Ta2WN3 [P-6], on the lattice of Ta2NbN3
functional: DFT (PBEsol)
ρ<sub>0λ</sub> along c: 16.30 10⁻¹⁶ Ω m²

AuAg<sub>2</sub>Sn [P-6m2]
functional: DFT (PBEsol)
ρ<sub>0λ</sub> along c: 12.22 10⁻¹⁶ Ω m²
Poisson's ratio ν<sub>H</sub> in the Hill approximation: 0.442
longitudinal acoustic velocity (polycrystalline average): 3.120 km s⁻¹
speed of sound (shear waves, polycrystal): 1.008 km s⁻¹
elastic Debye temperature θ<sub>D</sub>: 128.5 K